Simulation summary

According to DFT-HSE06, a nitrogen-site vacancy (VN) in tetragonal ZnCN₂ in I4̄2d has a zero-phonon transition energy for hole capture by the q = 0 defect of 3.31 eV, a reorganization energy for hole capture by the q = 0 defect of 1.13 eV, an avg. phonon energy (h⁺ capture at q = 0) of 125 meV, a classical barrier height Eb for nonradiative h⁺ capture at q = 0 of 1.05 eV, a photoluminescence peak energy for radiative recombination of a valence-band hole with the defect in charge state 0 of 2.18 eV and a free-to-bound emission linewidth at 300 K (hole capture in charge state 0) of 0.89 eV.

According to r2SCAN with HSE06 band edges, a nitrogen-site vacancy (VN) in cubic LiSr₂(CN₂)Br₃ in Fd3̄m has a zero-phonon transition energy for hole capture by the q = 0 defect of 4.23 eV, a reorganization energy for hole capture by the q = 0 defect of 1.27 eV, an avg. phonon energy (h⁺ capture at q = 0) of 110 meV, a classical barrier height Eb for nonradiative h⁺ capture at q = 0 of 1.73 eV, a photoluminescence peak energy for radiative recombination of a valence-band hole with the defect in charge state 0 of 2.96 eV and a free-to-bound emission linewidth at 300 K (hole capture in charge state 0) of 0.89 eV.

At the r2SCAN with HSE06 band edges level, a fluorine-site vacancy (VF) in rhombohedral LiSbF₆ in R3̄ shows a zero-phonon transition energy for hole capture by the q = 0 defect of 4.54 eV, a reorganization energy for hole capture by the q = 0 defect of 2.12 eV, an avg. phonon energy (h⁺ capture at q = 0) of 48 meV, a lower bound on the Huang–Rhys factor S for hole capture in charge state 0 of 44.6, a classical barrier height Eb for nonradiative h⁺ capture at q = 0 of 0.69 eV and a photoluminescence peak energy for radiative recombination of a valence-band hole with the defect in charge state 0 of 2.42 eV.

At the r2SCAN with HSE06 band edges level, a dysprosium-for-barium substitution (DyBa) in trigonal BaTa₂O₆ in P3̄1m shows a zero-phonon transition energy for hole capture by the q = 0 defect of 4.38 eV, a reorganization energy for hole capture by the q = 0 defect of 1.37 eV, an avg. phonon energy (h⁺ capture at q = 0) of 57 meV, a classical barrier height Eb for nonradiative h⁺ capture at q = 0 of 1.65 eV, a photoluminescence peak energy for radiative recombination of a valence-band hole with the defect in charge state 0 of 3.01 eV and a free-to-bound emission linewidth at 300 K (hole capture in charge state 0) of 0.74 eV.

At the DFT-HSE06 level, a silicon-site vacancy (VSi) in β-Si₃N₄ shows a zero-phonon line for electron capture in charge state -3 of 2.51 eV, a relaxation energy for electron capture in charge state -3 of 0.84 eV, a mean phonon energy ħω for electron capture at q = -3 of 96 meV, a HR factor S, lower limit (e⁻ capture, charge state -3) of 8.8, a classical barrier for electron capture by multiphonon emission at a center of charge -3 of 0.83 eV and a vertical emission energy for radiative electron capture by the -3 state of 1.67 eV.

At the DD-RSH-CAM level, Ru on Y's site in YAG (Y3Al5O12) in Ia-3d shows a zero-phonon transition energy for hole capture by the q = -1 defect of 4.59 eV, a reorganization energy for hole capture by the q = -1 defect of 1.51 eV, an avg. phonon energy (h⁺ capture at q = -1) of 57 meV and a lower bound on the Huang–Rhys factor S for hole capture in charge state -1 of 26.5.

According to r2SCAN with HSE06 band edges, a silicon-on-magnesium antisite (SiMg) in olivine-type Mg₂SiS₄ (site 4a at 0 0 0) has a zero-phonon line for electron capture in charge state +1 of 2.08 eV, a relaxation energy for electron capture in charge state +1 of 0.68 eV, a mean phonon energy ħω for electron capture at q = +1 of 35 meV, a HR factor S, lower limit (e⁻ capture, charge state +1) of 19.3, a classical barrier for electron capture by multiphonon emission at a center of charge +1 of 0.71 eV and a vertical emission energy for radiative electron capture by the +1 state of 1.39 eV.

At the r2SCAN with HSE06 band edges level, a molybdenum-on-niobium antisite (MoNb) in triclinic Nb₂MoO₈ in P1 (site 1a at 0 0 0) (remark: further charges may be stable) shows a zero-phonon transition energy for hole capture by the q = 0 defect of 2.51 eV, a reorganization energy for hole capture by the q = 0 defect of 0.86 eV, an avg. phonon energy (h⁺ capture at q = 0) of 80 meV, a lower bound on the Huang–Rhys factor S for hole capture in charge state 0 of 10.9, a classical barrier height Eb for nonradiative h⁺ capture at q = 0 of 0.78 eV and a photoluminescence peak energy for radiative recombination of a valence-band hole with the defect in charge state 0 of 1.64 eV.

At the r2SCAN with HSE06 band edges level, an aluminum-for-tin substitution (AlSn) in monoclinic TiSnO₄ in Cm (site 2a at 0.68 0 0.15) shows a zero-phonon line for electron capture in charge state 0 of 3.09 eV, a relaxation energy for electron capture in charge state 0 of 1.20 eV, a mean phonon energy ħω for electron capture at q = 0 of 56 meV, a HR factor S, lower limit (e⁻ capture, charge state 0) of 21.5, a classical barrier for electron capture by multiphonon emission at a center of charge 0 of 0.75 eV and a vertical emission energy for radiative electron capture by the 0 state of 1.89 eV.

According to r2SCAN with HSE06 band edges, In on C's site in C in Fd-3m has a zero-phonon line for electron capture in charge state 0 of 3.46 eV and a mean phonon energy ħω for electron capture at q = 0 of 137 meV.

At the r2SCAN with HSE06 band edges level, an oxygen-site vacancy (VO) in hexagonal Cu₃Ta₇O₁₉ in P6₃/m (site 4e at 0 0 0.16) (remark: further charges may be stable) shows a zero-phonon transition energy for hole capture by the q = +1 defect of 1.50 eV, a reorganization energy for hole capture by the q = +1 defect of 0.90 eV, an avg. phonon energy (h⁺ capture at q = +1) of 51 meV, a lower bound on the Huang–Rhys factor S for hole capture in charge state +1 of 17.6, a classical barrier height Eb for nonradiative h⁺ capture at q = +1 of 0.10 eV and a photoluminescence peak energy for radiative recombination of a valence-band hole with the defect in charge state +1 of 0.60 eV.

According to r2SCAN with HSE06 band edges, a tantalum-on-rhodium antisite (TaRh) in tetragonal Sr₂RhTaO₆ in I4/m (remark: further charges may be stable) has a zero-phonon transition energy for hole capture by the q = +1 defect of 2.65 eV, a reorganization energy for hole capture by the q = +1 defect of 0.82 eV, an avg. phonon energy (h⁺ capture at q = +1) of 80 meV, a lower bound on the Huang–Rhys factor S for hole capture in charge state +1 of 10.3, a classical barrier height Eb for nonradiative h⁺ capture at q = +1 of 1.02 eV and a photoluminescence peak energy for radiative recombination of a valence-band hole with the defect in charge state +1 of 1.83 eV.

According to r2SCAN+rVV10 with HSE06 band edges, a barium-for-cesium substitution (BaCs) in cubic Cs₂TeI₆ in Fm3̄m (remark: further charges may be stable) has a zero-phonon transition energy for hole capture by the q = 0 defect of 1.44 eV, a reorganization energy for hole capture by the q = 0 defect of 0.59 eV, an avg. phonon energy (h⁺ capture at q = 0) of 10 meV, a lower bound on the Huang–Rhys factor S for hole capture in charge state 0 of 61.4, a classical barrier height Eb for nonradiative h⁺ capture at q = 0 of 0.31 eV and a photoluminescence peak energy for radiative recombination of a valence-band hole with the defect in charge state 0 of 0.85 eV.

At the r2SCAN with HSE06 band edges level, a gallium-on-indium antisite (GaIn) in rhombohedral ordered In₁.₅Ga₀.₅O₃ in R3̄ shows a zero-phonon line for electron capture in charge state +1 of 2.28 eV, a relaxation energy for electron capture in charge state +1 of 1.06 eV, a mean phonon energy ħω for electron capture at q = +1 of 45 meV, a HR factor S, lower limit (e⁻ capture, charge state +1) of 23.8, a classical barrier for electron capture by multiphonon emission at a center of charge +1 of 0.35 eV and a vertical emission energy for radiative electron capture by the +1 state of 1.22 eV.

According to r2SCAN with HSE06 band edges, a bromine-for-sulfur substitution (BrS) in trigonal Li₄P₂S₆ in P3̄m1 (site 6i at 0.23 0.77 0.24) has a zero-phonon transition energy for hole capture by the q = 0 defect of 1.93 eV, a reorganization energy for hole capture by the q = 0 defect of 0.92 eV, an avg. phonon energy (h⁺ capture at q = 0) of 30 meV, a lower bound on the Huang–Rhys factor S for hole capture in charge state 0 of 30.6, a classical barrier height Eb for nonradiative h⁺ capture at q = 0 of 0.28 eV and a photoluminescence peak energy for radiative recombination of a valence-band hole with the defect in charge state 0 of 1.01 eV.

According to r2SCAN with HSE06 band edges, Zr on Sr's site in SrZr4(PO4)6 in R-3 has a zero-phonon transition energy for hole capture by the q = +1 defect of 3.47 eV, a reorganization energy for hole capture by the q = +1 defect of 1.50 eV, an avg. phonon energy (h⁺ capture at q = +1) of 64 meV, a classical barrier height Eb for nonradiative h⁺ capture at q = +1 of 0.65 eV, a photoluminescence peak energy for radiative recombination of a valence-band hole with the defect in charge state +1 of 1.97 eV and a free-to-bound emission linewidth at 300 K (hole capture in charge state +1) of 0.79 eV.

According to DD-RSH-CAM, a calcium-for-silicon substitution (CaSi) in zinc-blende SiC has a zero-phonon line for electron capture in charge state +1 of 1.47 eV, a relaxation energy for electron capture in charge state +1 of 0.47 eV, a mean phonon energy ħω for electron capture at q = +1 of 54 meV, a HR factor S, lower limit (e⁻ capture, charge state +1) of 8.8, a classical barrier for electron capture by multiphonon emission at a center of charge +1 of 0.52 eV and a vertical emission energy for radiative electron capture by the +1 state of 1.00 eV.

According to r2SCAN+rVV10 with HSE06 band edges, N on S's site in DyPSe3S in P-1 has a zero-phonon line for electron capture in charge state 0 of 1.24 eV, a relaxation energy for electron capture in charge state 0 of 0.53 eV, a mean phonon energy ħω for electron capture at q = 0 of 33 meV, a HR factor S, lower limit (e⁻ capture, charge state 0) of 16.2, a classical barrier for electron capture by multiphonon emission at a center of charge 0 of 0.24 eV and a vertical emission energy for radiative electron capture by the 0 state of 0.71 eV.

According to r2SCAN with HSE06 band edges, Nb on W's site in Y2WO6 in P212121 has a zero-phonon line for electron capture in charge state 0 of 3.74 eV, a relaxation energy for electron capture in charge state 0 of 1.36 eV, a mean phonon energy ħω for electron capture at q = 0 of 49 meV, a HR factor S, lower limit (e⁻ capture, charge state 0) of 27.6, a classical barrier for electron capture by multiphonon emission at a center of charge 0 of 1.05 eV and a vertical emission energy for radiative electron capture by the 0 state of 2.38 eV.

According to r2SCAN+rVV10 with HSE06 band edges, N on Se's site in Al2TeSe2 in I41md (remark: further charges may be stable) has a zero-phonon line for electron capture in charge state 0 of 2.60 eV, a relaxation energy for electron capture in charge state 0 of 0.30 eV, a mean phonon energy ħω for electron capture at q = 0 of 34 meV, a classical barrier for electron capture by multiphonon emission at a center of charge 0 of 4.36 eV, a vertical emission energy for radiative electron capture by the 0 state of 2.30 eV and a full width at half maximum of the emission band at 300 K for electron capture at charge 0 of 0.32 eV.

According to r2SCAN with HSE06 band edges, an oxygen-site vacancy (VO) in rhombohedral NaHf₂(AsO₄)₃ in R3̄c (site 36f at 0.01 0.19 0.19) (remark: further charges may be stable) has a zero-phonon line for electron capture in charge state +2 of 4.04 eV, a relaxation energy for electron capture in charge state +2 of 2.92 eV, a mean phonon energy ħω for electron capture at q = +2 of 39 meV, a classical barrier for electron capture by multiphonon emission at a center of charge +2 of 0.11 eV, a vertical emission energy for radiative electron capture by the +2 state of 1.12 eV and a full width at half maximum of the emission band at 300 K for electron capture at charge +2 of 1.00 eV.

At the r2SCAN with HSE06 band edges level, Si on As's site in SrAs2O6 in P-31m shows a zero-phonon line for electron capture in charge state 0 of 3.67 eV, a relaxation energy for electron capture in charge state 0 of 1.33 eV, a mean phonon energy ħω for electron capture at q = 0 of 65 meV, a HR factor S, lower limit (e⁻ capture, charge state 0) of 20.6, a classical barrier for electron capture by multiphonon emission at a center of charge 0 of 1.03 eV and a vertical emission energy for radiative electron capture by the 0 state of 2.34 eV.

At the r2SCAN with HSE06 band edges level, a niobium-for-titanium substitution (NbTi) in monoclinic Sr₂Ti₃O₈ in C2/m (site 4h at 0 0.27 0.5) (remark: further charges may be stable) shows a zero-phonon transition energy for hole capture by the q = 0 defect of 3.66 eV, a reorganization energy for hole capture by the q = 0 defect of 0.99 eV, an avg. phonon energy (h⁺ capture at q = 0) of 66 meV, a lower bound on the Huang–Rhys factor S for hole capture in charge state 0 of 14.9, a classical barrier height Eb for nonradiative h⁺ capture at q = 0 of 1.81 eV and a photoluminescence peak energy for radiative recombination of a valence-band hole with the defect in charge state 0 of 2.67 eV.

According to r2SCAN with HSE06 band edges, the oxygen self-interstitial (Oᵢ) in rutile SnO₂ in P4₂/mnm has a zero-phonon line for electron capture in charge state +1 of 2.06 eV, a relaxation energy for electron capture in charge state +1 of 0.87 eV, a mean phonon energy ħω for electron capture at q = +1 of 64 meV, a HR factor S, lower limit (e⁻ capture, charge state +1) of 13.6, a classical barrier for electron capture by multiphonon emission at a center of charge +1 of 0.40 eV and a vertical emission energy for radiative electron capture by the +1 state of 1.18 eV.

According to r2SCAN+rVV10 with HSE06 band edges, a fluorine-site vacancy (v_F) in monoclinic VOF₃ in P2₁/c (site 4e at 0.41 0.61 0.81) (remark: further charges may be stable) has a zero-phonon transition energy for hole capture by the q = 0 defect of 3.24 eV, an avg. phonon energy (h⁺ capture at q = 0) of 68 meV and a photoluminescence peak energy for radiative recombination of a valence-band hole with the defect in charge state 0 of 2.50 eV.

According to r2SCAN with HSE06 band edges, a potassium-for-barium substitution (KBa) in monoclinic BaGa₂Si₂O₈ in C2/c (remark: further charges may be stable) has a zero-phonon line for electron capture in charge state 0 of 4.41 eV, a relaxation energy for electron capture in charge state 0 of 1.64 eV, a mean phonon energy ħω for electron capture at q = 0 of 67 meV, a HR factor S, lower limit (e⁻ capture, charge state 0) of 24.3, a classical barrier for electron capture by multiphonon emission at a center of charge 0 of 1.17 eV and a vertical emission energy for radiative electron capture by the 0 state of 2.77 eV.

At the r2SCAN+rVV10 with HSE06 band edges level, a lithium-for-tin substitution (LiSn) in monoclinic SnPO₃F in P2₁/c (remark: further charges may be stable) shows a zero-phonon line for electron capture in charge state 0 of 3.16 eV, a relaxation energy for electron capture in charge state 0 of 1.52 eV, a mean phonon energy ħω for electron capture at q = 0 of 63 meV, a classical barrier for electron capture by multiphonon emission at a center of charge 0 of 0.44 eV, a vertical emission energy for radiative electron capture by the 0 state of 1.64 eV and a full width at half maximum of the emission band at 300 K for electron capture at charge 0 of 0.80 eV.

At the r2SCAN with HSE06 band edges level, an iron-for-gallium substitution (FeGa) in zinc-blende GaN in F4̄3m shows a zero-phonon line for electron capture in charge state +1 of 2.34 eV, a relaxation energy for electron capture in charge state +1 of 0.37 eV, a mean phonon energy ħω for electron capture at q = +1 of 73 meV, a HR factor S, lower limit (e⁻ capture, charge state +1) of 5.1, a classical barrier for electron capture by multiphonon emission at a center of charge +1 of 2.59 eV and a vertical emission energy for radiative electron capture by the +1 state of 1.97 eV.

According to r2SCAN+rVV10 with HSE06 band edges, a silicon-for-boron substitution (SiB) in orthorhombic BPS₄ in I222 has a zero-phonon transition energy for hole capture by the q = 0 defect of 2.09 eV, a reorganization energy for hole capture by the q = 0 defect of 1.23 eV, an avg. phonon energy (h⁺ capture at q = 0) of 27 meV, a lower bound on the Huang–Rhys factor S for hole capture in charge state 0 of 45.4, a classical barrier height Eb for nonradiative h⁺ capture at q = 0 of 0.15 eV and a photoluminescence peak energy for radiative recombination of a valence-band hole with the defect in charge state 0 of 0.85 eV.

At the r2SCAN+rVV10 with HSE06 band edges level, a sulfur-on-indium antisite (SIn) in trigonal Bi₄In₂S₉ in P3̄c1 shows a zero-phonon transition energy for hole capture by the q = 0 defect of 0.65 eV, a reorganization energy for hole capture by the q = 0 defect of 0.65 eV, an avg. phonon energy (h⁺ capture at q = 0) of 12 meV, a lower bound on the Huang–Rhys factor S for hole capture in charge state 0 of 55.8 and a classical barrier height Eb for nonradiative h⁺ capture at q = 0 of 0.00 eV.

According to r2SCAN with HSE06 band edges, a calcium-site vacancy (VCa) in rhombohedral CaZr(SO₄)₃ in R3c has a zero-phonon line for electron capture in charge state -1 of 3.09 eV, a relaxation energy for electron capture in charge state -1 of 1.67 eV, a mean phonon energy ħω for electron capture at q = -1 of 96 meV, a HR factor S, lower limit (e⁻ capture, charge state -1) of 17.4, a classical barrier for electron capture by multiphonon emission at a center of charge -1 of 0.30 eV and a vertical emission energy for radiative electron capture by the -1 state of 1.42 eV.

At the r2SCAN with HSE06 band edges level, O vacancy in CaAg2O4 in I41/a shows a zero-phonon transition energy for hole capture by the q = 0 defect of 1.29 eV, a reorganization energy for hole capture by the q = 0 defect of 0.19 eV, an avg. phonon energy (h⁺ capture at q = 0) of 38 meV, a lower bound on the Huang–Rhys factor S for hole capture in charge state 0 of 4.9, a classical barrier height Eb for nonradiative h⁺ capture at q = 0 of 1.62 eV and a photoluminescence peak energy for radiative recombination of a valence-band hole with the defect in charge state 0 of 1.10 eV.